Within DFT (r2SCAN), CrAsS in Pmn21 is found to have a net moment per formula unit of 3.0 μB.

rhombohedral GeAs2Te4 in R-3m, No. 166 was studied in r2SCAN+rVV10, where its net moment per formula unit equals 0.00 μB.

Sc3Te3Se in I4132 was studied in r2SCAN+rVV10, where its net moment per formula unit equals 0.00 μB.

PuNi3-type Fe3Th in R-3m, No. 166 was studied in DFT (r2SCAN), where its net moment per formula unit equals 6.5 μB.